TaRb2CsTe4 (Pnma)
functional: r2SCAN+rVV10
volume of the conventional unit cell (32 atoms): 1370 Å³

Cd4MgTe5 (Imm2)
functional: r2SCAN
volume of the conventional unit cell: 699.0 Å³
number of formula units Z: 2
volume per atom: 34.95 Å³

Al7TiLi8Si8 (F-43m)
functional: r2SCAN
unit-cell volume (96 atoms): 1674 Å³

PtMg2Ca2As3 (P6_3/mmc)
functional: r2SCAN
unit cell volume: 359.2 Å³
number of atoms in the cell: 16

SnSiGe5C (Cm)
functional: PET-OMAD-S (machine-learned potential)
unit cell volume (16 atoms): 325.0 Å³
volume per atom: 20.31 Å³

Sn4SSe3 (Pmmm)
functional: PBEsol
unit cell volume: 204.4 Å³
number of formula units Z: 1
volume per atom: 25.55 Å³

Sr3Ir5Te13 (C2/m)
functional: r2SCAN
volume of the unit cell: 2457 Å³
number of formula units Z: 4

Al2CuInO4 (P-6m2)
functional: PBE
cell volume V (8 atoms): 89.66 Å³

CaAg4W3O12 (P2/c)
functional: r2SCAN
unit cell volume: 529.6 Å³
number of atoms in the cell: 40

InCr2B2 (Cmmm)
functional: PET-OMat-S (machine-learned potential)
unit cell volume: 109.2 Å³
number of atoms in the cell: 10

ordered Mg0.5Zn0.5Si0.5Ge0.5P2 (I-4)
functional: HSE06
unit cell volume (16 atoms): 327.5 Å³
volume per atom: 20.47 Å³

LiMnO5P (P-1)
functional: r2SCAN+U
unit-cell volume (16 atoms): 159.0 Å³